Calculations on Y₂Mo₃O₁₂(010) surface (space group C2/c, No. 15) with DFT (r2SCAN) yield a surface energy σ of 0.48 J m⁻².